- CuAsBrCl6 (P1, No. 1): HSE06 largest magnitude of the magnetisation integrated over one Cu-centred atomic sphere 0.64 μ_B
- YHSe (P-6m2, No. 187): r2SCAN cell volume per atom 17 Å³/atom
- CrF3 (R-3c): HSE06 computed band gap E_g 4.4 eV
- Pt4Pd2Mg (C2/m, No. 12): r2SCAN electric field gradient (EFG) V_zz at magnesium nuclei 0.32 ×10²¹ V/m², Mg quadrupolar asymmetry parameter η_Q 0.64, Mg quadrupolar coupling constant C_Q (absolute value) 1.54 MHz, highest-frequency Mg NQR line 0.434 MHz, electric field gradient (EFG) V_zz at palladium nuclei 2.60 ×10²¹ V/m²
- Ag5PTe2S4 (Amm2): r²SCAN+SOC (remark: The undoped crystal's own electrons and holes change the coefficient by 10 μV/K or more up to 10²⁰ per cm³ at 300 K, up to 10²¹ at 600 K and up to 10²¹ at 900 K, and the second set's often at heavier doping and lower temperature too. Those values, of which some even have their sign reversed, hang on the overlap, and on giving electrons and holes the same relaxation time. r2SCAN can close a real gap. HSE06 gives these bands a gap of 0.16 eV) σ/τ (undoped, 300 K) 11 ×10¹⁸ per Ω m s, σ/τ (undoped, 600 K) 23 ×10¹⁸ per Ω m s, σ/τ (undoped, 900 K) 37 ×10¹⁸ per Ω m s
- Ga2RhNiY (P4/nmm, No. 129): r2SCAN bare Drude plasma energy 4.41 eV, minimum Drude plasma frequency over polarization directions 3.51 eV, lowest plasmon energy 14.00 eV, −Re(ε)/Im(ε) at a wavelength of 633 nm 0.38, solar absorptance α_s (opaque) 38 %, visible light transmittance of a 10 nm film 27 %
- Al2Ag5 (I4/mmm, No. 139), pressure: 5 GPa: PET-OMat-S (machine-learned potential) cell volume per atom 16 Å³/atom
- Mn3Cr4 (I4/mmm, No. 139): r2SCAN mean Cr Bader volume 13.7 Å^3, mean Mn Bader volume 14.4 Å^3
- CdBaOSe (P6_3mc, No. 186), (0001)-plane biaxial strain: +1.5%, cell clamped out of plane: LDA min. optical phonon freq. at Γ (imag. as negative) 41.20 cm-1, direction-averaged optical dielectric constant 5.795, zero-frequency electronic refractive index (directional average) 2.407, extraordinary minus ordinary refractive index -0.303
- CuAgP2O6 (C2/c, No. 15): r²SCAN shifted to the HSE06 gap long-wavelength limit of the optical refractive index n_∞ 1.73, high-frequency dielectric constant ε_∞ 2.99, real refractive index (589 nm) 1.75, optical birefringence (λ → ∞) 0.021, birefringence at a wavelength of 589 nm 0.025, V-number 39
- CuInSiTe4 (I-4), neutral Cu vacancy: r²SCAN+rVV10 change in net spin moment caused by a single vacancy 0.00 μ_B
- LiSiB (F-43m, No. 216), (110) surface plane: r2SCAN WF 3.6 eV
- Y6NSe3S2 (C2/m, No. 12): r2SCAN hyperbolic bandwidth 0.53 eV, mean imaginary part of the interband dielectric function from 800 to 2500 nm 27
- Sr24V15O64P (R3m, No. 160): r2SCAN cell volume per atom 14 Å³/atom
- YNiCu (P-6m2): r2SCAN ΔE_f -0.3 eV atom⁻¹
- CdBaO2 (Pnma, No. 62): r2SCAN mean phonon frequency ⟨ω⟩ for Ba atoms 107 cm-1, mean phonon frequency ⟨ω⟩ for Cd atoms 125 cm-1, mean phonon frequency ⟨ω⟩ for O atoms 307 cm-1
- Al4AsSbBi2 (P2/m, No. 10), pressure: 1 GPa: HSE06 min. optical phonon freq. at Γ (imag. as negative) -25.40 cm-1
- zircon-type samarium chromate(V): r2SCAN B_0 131 GPa
- Co3VNb2 (P6_3/mmc, No. 194): r2SCAN number of 4d electrons per niobium atom in filled states 4.3, centroid of the occupied Nb 4d PDOS (E_F = 0) -2.30 eV, number of 3d electrons per vanadium atom in filled states 4.0, centroid of the occupied V 3d PDOS (E_F = 0) -2.09 eV, number of 3d electrons per cobalt atom in filled states 7.8, centroid of the occupied Co 3d PDOS (E_F = 0) -2.41 eV
- Al2GaNi2 (P-3m1, No. 164): r2SCAN mass density 5.91 g/cm³, energy above the convex hull of competing phases 10 meV atom⁻¹, cohesion energy 4.43 eV atom⁻¹, Fermi-level density of states 0.25 per eV per atom
- Si4C3Ge (Pmn2_1, No. 31): v2-sregTM computed band gap E_g 0.0 eV
- IrLa2O6 (P2_12_12_1, No. 19): r2SCAN mass density 7.06 g/cm³, energy above the convex hull of competing phases -42 meV atom⁻¹, cohesion energy 6.04 eV atom⁻¹
- MnSc2TeO8 (Cmmm): r²SCAN+U VB1–VB2 splitting in the spin channel of the VBM 0.24 eV
- BiSn2Ga (R3m, No. 160): r²SCAN+rVV10 B_0 52 GPa